Simulation summary

Crystal & Space group & Method & Real part of the relative permittivity at 633 nm & ε″(633 nm) \\
\hline
hexagonal GaMn$_{4}$SiC$_{2}$ & P-6m2 & DFT (r2SCAN) & 8.8 & 30 \\